DFT results

Formula & Space group & Method & As 4p orbital occupancy per atom & Occupied As 4p band centre relative to EF [eV] \\
\hline
As3 Sb1 & Pmmn & r2SCAN meta-GGA & 3.3 & -3.80 \\